DFT results

zinc-blende indium antimonide (F-43m, No. 216) by GGA-PBE -> unit-cell volume 288.6 Å³, number of formula units Z 4
Sr3In2(PO4)4 (P21/c, No. 14) by r²SCAN -> unit cell volume 677.0 Å³, number of atoms in the cell 50
WCl4 (C2/m) by PET-OMATPES (a learned potential that was trained on r2SCAN), at its own relaxed structure and not DFT's -> volume of the unit cell 488.4 Å³, number of formula units Z 4
Zr2SO3 (Pmn21, No. 31) by r2SCAN+D3(BJ)-ATM -> cell volume 143.7 Å³, number of formula units Z 2, volume per atom 11.97 Å³
In2Al3GaP4As2 (C2) by HSE -> unit cell volume (Z = 2) 549.7 Å³
PtS (P42/mmc) by SevenNet-0 (machine-learned potential) -> unit cell volume 76.60 Å³, number of atoms in the cell 4, volume per atom 19.15 Å³
CuGaBr4 (I-4, No. 82) by HSE -> unit cell volume 396.5 Å³, number of atoms in the cell 12
Mg2SnGeP4 (I-42m, No. 121) by r²SCAN -> cell volume 374.1 Å³, number of formula units Z 2
Ba4As2Te (Cc, No. 9) by r2SCAN+rVV10 -> unit cell volume (28 atoms) 1027 Å³
titanium digermanide (TiGe2) (I4/mmm, No. 139) by WC -> unit cell volume 95.01 Å³, number of formula units Z 2
AgCu2Sn4 (R-3m) by GGA-PBEsol -> cell volume (hexagonal axes, Z = 3) 438.6 Å³
lanthanum(III) tungstate (La2W3O12) (C2/c, No. 15) by PET-OMAD-S (machine-learned potential) -> unit cell volume 1048 Å³, number of formula units Z 4, volume per atom 15.41 Å³